YCu2Ge2 (I4/mmm) | DFT-r2SCAN | superconducting Tc (mu* = 0.10) 0.00 K | superconducting Tc (mu* = 0.16) 0.00 K
Hg2CdZnS4 (I-42m), N on S's site, in the growth that favours it most | r2SCAN with HSE06 band edges (remark: further charges may be stable) | defect formation energy of the +3 charge state for EF at the valence band edge 3.06 eV | defect formation energy of the +2 charge state for EF at the valence band edge 3.35 eV | defect formation energy of the +1 charge state for EF at the valence band edge 3.81 eV | defect formation energy of the -1 charge state for EF at the valence band edge 4.66 eV
AgZn2InS4 (I-42m), In vacancy | r2SCAN with HSE06 band edges (remark: further charges may be stable) | number of unpaired electrons (q = +2) 1 | number of unpaired electrons (q = +1) 0.00 | number of unpaired electrons (q = 0) 1 | number of unpaired electrons (q = -1) 2 | number of unpaired electrons (q = -2) 1 | number of unpaired electrons (q = -3) 0.00
Cu2ZnGeTe3S (Cm), hole carriers | r2SCAN + spin-orbit coupling (remark: The undoped crystal's own electrons and holes change the coefficient by 10 μV/K or more up to 10¹⁹ per cm³ at 300 K, up to 10²⁰ at 600 K and up to 10²⁰ at 900 K, and the second set's often at heavier doping and lower temperature too. Those values, of which some even have their sign reversed, hang on the overlap, and on giving electrons and holes the same relaxation time. r2SCAN can close a real gap. HSE06 gives these bands a gap of 0.41 eV) | largest ratio of power factor to scattering time at room temperature 10 ×10¹⁰ W/(m K² s) | largest ratio of power factor to scattering time at 600 K 33 ×10¹⁰ W/(m K² s) | largest ratio of power factor to scattering time at 900 K 57 ×10¹⁰ W/(m K² s)
ScTa3Ru4 (Pmmm) | DFT-r2SCAN | CIELAB lightness L* 77 | a* (CIELAB colour) -1 | CIE 1976 b* coordinate -3 | C* 3
Al2Ge2O7 (C2/c), T/K = 600 | DFT-r2SCAN | size of cubic forces relative to harmonic forces in per cent for classical thermal motion 20 | 4ph percentage of the scattering rate of heat-carrying modes 16 | percentage of κ_lat carried by phonon coherences 15
AlMo4S8 (F-43m) | r2SCAN and HSE06 | maximum longitudinal piezoelectric stress coefficient 0.00 C/m² | largest longitudinal piezoelectric modulus d 0.0 pC/N | maximum shear piezoelectric response d_shear 0.0 pC/N | hydrostatic charge coefficient dh (absolute value) 0.0 pC/N | maximum g33 over all directions 0.0 mV m/N | maximum piezoelectric coupling k² for the thickness mode 0.0 %
Zn2P4O12·8H2O (P-1) | DFT-r2SCAN | hole effective mass at 5° from [111] 5.1 m0 | hole effective mass at 7° from [10−1] 21 m0
SrNiIn4 (Cmcm) | DFT-r2SCAN | real dielectric function ε1(633 nm) -12 | Im(ε) at 633 nm 20
RhO2/InP(100) contact | DFT-r2SCAN | interface energy -3.59 J/m2
Mn2Rh3Sb (P-3m1), (10-10) surface, 7.5 Å film | DFT-r2SCAN | work function 4.19 eV
Zr2AlN (R-3m) | DFT-r2SCAN | imaginary part of the interband dielectric function at 3 eV 15 | imaginary part of the interband dielectric function at 5 eV 6.6
YCu2Sb2 (Cmcm) | DFT-r2SCAN | g(EF) 0.23 per eV per atom
Au5InGa (P4/mmm) | DFT-r2SCAN | plasma frequency 7.79 eV | rms Fermi velocity ⟨v_F²⟩^(1/2) 11.9 ×10⁵ m/s | ρλ 9.92 ×10⁻¹⁶ Ω m² | ωp,min 7.64 eV | largest intraband plasma frequency 7.86 eV | electrical resistivity times electron mean free path (ρ·λ) for transport along the best axis 9.72 ×10⁻¹⁶ Ω m²
Ba2InTe4 (P21/m) | r2SCAN+SOC | V/N 38.9 Å³ per atom
Ba2CrNbS6 (C2/m) | DFT-r2SCAN | E_hull 24 meV atom⁻¹ | atomization energy per atom 4.82 eV atom⁻¹ | mass per unit volume 4.40 g/cm³
C14 HfAl2 (P63/mmc), (10-11) surface, ending in 2 Al over Al and, on the other side, ending in Hf over HfAl | DFT-r2SCAN | mean E_surf 1.85 J/m2 | mean direction-averaged surface stress (tensile positive) 2.5 N/m
BaCuSb2Te4 (Cmcm) | r2SCAN+rVV10 | Ba 5d PDOS at EF (states/eV/Ba atom) 0.085 | Cu 3d PDOS at EF (states/eV/Cu atom) 0.013 | Sb 5s PDOS at EF (states/eV/Sb atom) 0.010 | Sb 5p PDOS at EF (states/eV/Sb atom) 0.43 | Te 5s PDOS at EF (states/eV/Te atom) 0.016 | Te 5p PDOS at EF (states/eV/Te atom) 0.099
CoMn2(PO4)3 (P-1) | r2SCAN+U | nearest-neighbour P–O distance 1.49 Å | nearest-neighbour Mn–O distance 1.84 Å | nearest-neighbour Co–O distance 2.05 Å
Nb4SnC2Te (P-6m2), 119Sn Mössbauer spectrum | DFT-r2SCAN | Sn Mössbauer isomer shift with respect to CaSnO3 or SnO2 1.99 mm/s | Sn quadrupole splitting 2.23 mm/s | Sn-site Vzz -26.9 ×10²¹ V/m² | EFG asymmetry (Sn) 0.00
Na2Ag2USe4 (C2/m) | DFT-r2SCAN | net spin moment 0.22 Bohr magnetons per atom
ordered Sr0.5Ca0.5Te2 (P4/nbm) | r2SCAN+rVV10 | hydrostatic pressure coefficient of the energy gap -20.4 meV/GPa | calculated ∂Eg/∂(ln V) 0.78 eV | calculated volume deformation potential of the minimum direct band gap 1.79 eV | incompressibility K 38.3 GPa
Ba2Au3Sn4Ge (P-4m2) | DFT-r2SCAN (remark: metallic, and in good metals electrons carry most of the heat) | bulk-to-shear modulus ratio 3.06 | longitudinal sound velocity 3.16 km s⁻¹ | shear sound velocity 1.51 km s⁻¹ | mean sound velocity vm 1.70 km s⁻¹ | θ_Debye 169 K | minimum phonon thermal conductivity 0.39 W/m-K
ordered Cs0.875Li0.125Pb (C2/c) | DFT-HSE06 | calculated bandgap 0.75 eV
α-Al2O3 (R-3c), Ga on Al's site next to interstitial Cu | PBE0 | (3+/2+) CTL above the VBM 1.22 eV | (2+/+) CTL above the VBM 3.17 eV
Ti2MnPt9 (P4/mmm) | DFT-r2SCAN | plasma frequency 3.28 eV | rms Fermi velocity ⟨v_F²⟩^(1/2) 3.28 ×10⁵ m/s | ρλ 17.3 ×10⁻¹⁶ Ω m² | ωp,min 3.11 eV | largest intraband plasma frequency 3.37 eV | electrical resistivity times electron mean free path (ρ·λ) for transport along the best axis 16.4 ×10⁻¹⁶ Ω m²
Co2PdNb4Se12 (C2/m), (40-1) surface, ending in half a plane of Se over Se (out of PdSe2), Se, Co, Nb, Nb, Se, 2 Se, Se, PdSe (out of PdSe2), Se, half a plane of Se and Se | r2SCAN+rVV10 | work function 5.45 eV
LaGaOS2 (Pbcm) | DFT-r2SCAN | V/N 18.6 Å³ per atom
Ca3Th2PuP6 (C2/m) | r2SCAN+rVV10 | mean atoms-in-molecules (AIM) charge on Ca 1.46 e | mean atoms-in-molecules (AIM) charge on Th 2.08 e | mean atoms-in-molecules (AIM) charge on Pu 1.70 e | mean atoms-in-molecules (AIM) charge on P -1.70 e
Sn4H8N2S2 (C2/c) | rVV10 | CBM effective mass 0.62 m0
Te2Se (P63mc), sheet, 1 layer | rVV10 | energy of cleavage 0.47 J/m2
Cu4TiSe4 (I-42m) | r2SCAN shifted to the HSE06 gap | calculated optical absorption onset relative to Eg 0.37 eV | lowest photon energy with direct absorption coefficient α_dir ≥ 10 μm⁻¹ 2.48 eV | direct contribution to the absorption coefficient at 589 nm 0.00 per μm | maximum theoretical PV efficiency for a 0.5-micrometer-thick absorber (direct absorption only) 10.9 %